AgNbBr3Cl3 (space group C2, #5) was studied in r²SCAN+rVV10, where its density equals 3.97 g/cm³, its energy above competing phases equals 29 meV/atom and its cohesive energy equals 3.38 eV/atom.
LiRh2Sn (space group Fm-3m, #225) was studied in r2SCAN meta-GGA, where its density equals 9.48 g/cm³, its energy above competing phases equals -135 meV/atom and its states at Fermi level equals 0.30 per eV per atom.
CaYAu2Si2 (space group P-6m2, #187) was studied in r2SCAN meta-GGA, where its density equals 7.61 g/cm³, its energy above competing phases equals 15 meV/atom, its cohesive energy equals 4.54 eV/atom and its states at Fermi level equals 0.55 per eV per atom.
LiMnCr2O6 (space group R3, #146) was studied in r2SCAN meta-GGA, where its density equals 4.73 g/cm³, its energy above competing phases equals 64 meV/atom and its cohesive energy equals 5.09 eV/atom.